DFT results

We ran r2SCAN+rVV10, against HSE06's band edges on the point defect Co_i in β-As2Te3 (space group R-3m) (remark: relaxed again to a volume 9% larger than its try's) and found that its position of the defect's donor level below E_CBM is 0.34 eV, its acceptor level position above E_v is 0.33 eV and its ionization energy of the deepest defect level, measured from the nearer band edge is 0.19 eV.